Ba2Au3NbS6 (R-3) by the learned potential PET-MAD, at its own relaxed structure and not DFT's => MLIP-relaxed volume 26.18 Å^3/atom, formation energy from a machine learning potential at its own optimized geometries -1.137 eV atom⁻¹, ΔE_MLIP vs. competing phases (all phases MLIP-relaxed) 82 meV atom⁻¹
Be3P2 (P-4m2) by the learned potential PET-MAD, at its own relaxed structure and not DFT's => MLIP-relaxed volume 13.06 Å^3/atom, formation energy from a machine learning potential at its own optimized geometries -0.322 eV atom⁻¹, ΔE_MLIP vs. competing phases (all phases MLIP-relaxed) 14 meV atom⁻¹